calcium manganese oxide (CaMn<sub>2</sub>O<sub>6</sub>) (C2/m, #12) by r2SCAN+U and HSE06 → highest polar longitudinal frequency 774 cm-1
Co1 O6 Sr2 Te1 (P-1, #2) by r2SCAN+U and HSE06 → highest polar longitudinal frequency 747 cm-1
cesium zinc fluoride (Cs<sub>4</sub>Zn<sub>3</sub>F<sub>10</sub>) (Cmce, #64) by DFT (r2SCAN) → highest polar longitudinal frequency 477 cm-1
YMn3(BO3)4 (R3) by r2SCAN+U and HSE06 → highest polar longitudinal frequency 1457 cm-1
silver magnesium ruthenium fluoride (AgMgRuF<sub>6</sub>) (P-31c, #163) by r2SCAN and HSE06 → highest polar longitudinal frequency 574 cm-1
ordered Mg<sub>0.5</sub>Zn<sub>0.5</sub>F<sub>2</sub> (Pnc2, #30) by DFT (r2SCAN) → highest polar longitudinal frequency 580 cm-1
C1 Ni1 O4 (P2<sub>1</sub>, #4) by r2SCAN+U and HSE06 → highest polar longitudinal frequency 1645 cm-1